DFT results

With r²SCAN, we obtain for ordered Mg0.5Cd0.5GeP2 (space group I-4, No. 82) a thermal expansion coefficient along the a axis at 300 K of 7.0 ppm/°C, a thermal expansion coefficient along the b axis at 300 K of 7.0 ppm/°C and a lattice thermal expansion coefficient (1/c)(dc/dT) at 300 K of 1.8 ppm/°C.
Calculations on Sr2GaSbO6 (space group I4/m, No. 87) with r²SCAN yield a thermal expansion coefficient along the a axis at 300 K of 14.9 ppm/°C, a thermal expansion coefficient along the b axis at 300 K of 14.9 ppm/°C and a lattice thermal expansion coefficient (1/c)(dc/dT) at 300 K of -0.8 ppm/°C.
Calculations on MnPtF6 (space group R-3) with r2SCAN+U yield a thermal expansion coefficient along the a axis at 300 K of 29.0 ppm/°C, a thermal expansion coefficient along the b axis at 300 K of 29.0 ppm/°C and a lattice thermal expansion coefficient (1/c)(dc/dT) at 300 K of -3.7 ppm/°C.
With r2SCAN+rVV10, we obtain for hexagonal gallium monotelluride (space group P6_3/mmc, No. 194) a thermal expansion coefficient along the a axis at 300 K of 8.1 ppm/°C, a thermal expansion coefficient along the b axis at 300 K of 8.1 ppm/°C and a lattice thermal expansion coefficient (1/c)(dc/dT) at 300 K of 15.3 ppm/°C.